{"compound": "orthorhombic Ir2RhY3", "space_group": "Cmmm, orthorhombic", "method": "r²SCAN", "D(EF) with spin-orbit interaction [per eV per atom]": 0.33, "cohesive energy with SOC [eV per atom]": 5.90}